Simulation summary

We ran r2SCAN on La₂Pd₂Si₃ in Cmcm and found that its absorption of a small sphere in water (400 to 700 nm) is 15 μm²/μm³ and its absorption of a small sphere in water (700 to 1350 nm) is 5.8 μm²/μm³.
We ran r2SCAN+rVV10 with HSE06 band edges on a WSi₂N₄/HfSe₃ heterobilayer and found that its electron barrier from the lower sheet into the upper is 1.660 eV.